Computed values

Crystal; Symmetry; System; Functional; 600 K Seebeck coefficient when doped to 1e+18 carriers per cubic centimeter [μV K⁻¹]; 600 K Seebeck coefficient when doped to 1e+19 carriers per cubic centimeter [μV K⁻¹]; 600 K Seebeck coefficient when doped to 1e+20 carriers per cubic centimeter [μV K⁻¹]; 600 K Seebeck coefficient when doped to 1e+21 carriers per cubic centimeter [μV K⁻¹]
ZnIn2SeS3; P1; holes; r²SCAN with spin–orbit coupling; 636; 439; 256; 125
calcium magnesium selenide (CaMg5Se6); C2/m; free holes; HSE06 with spin–orbit coupling; 632; 434; 243; 93
BaSi(PO4)2; C2/m; electrons; r²SCAN with spin–orbit coupling; -502; -306; -131; -39
γ-TeO2; P212121; holes; r²SCAN with spin–orbit coupling; 768; 570; 372; 177